DFT results

compound, space group, functional, result
SrPdGa3, Cmcm, r2SCAN, unit cell volume (20 atoms) 403.0 Å³
BaDyCuTe3, "Cmcm, orthorhombic", HSE06, conventional cell volume 753.4 Å³; number of atoms in the cell 24
ZrZnGa2, "P4/mmm, tetragonal", r2SCAN-L, volume of the conventional unit cell (Z = 1) 66.43 Å³
SrSbF5, "Pbcm, orthorhombic", r2SCAN, unit-cell volume (28 atoms) 433.2 Å³